First-principles data

Calculations on SrGaTlS4 in P4/nbm, tetragonal with r²SCAN+D3(BJ)-ATM+SOC yield a unit cell volume of 343.1 Å³ and a number of formula units Z of 2.
With GGA-PBEsol, we obtain for Cu2ZnGeS2Se2 in Fmm2, orthorhombic a volume of the conventional unit cell (Z = 4) of 631.0 Å³.
With BEEF-vdW, we obtain for YbVO4 in I41/amd, tetragonal a conventional cell volume (24 atoms) of 328.8 Å³.
Calculations on RbTlAl2O4 in R3, rhombohedral with r2SCAN meta-GGA yield a cell volume V (hexagonal axes, Z = 3) of 365.0 Å³.